First-principles data

Within r2SCAN+rVV10, Ba2HOBr [P3m1] is found to have a CV at 50 K of 45.0 J/(mol K), a CV at 100 K of 72.5 J/(mol K), a CV at 200 K of 92.5 J/(mol K), a CV at 298 K of 102.5 J/(mol K), a CV at 600 K of 116.5 J/(mol K) and a CV at 1000 K of 121.5 J/(mol K).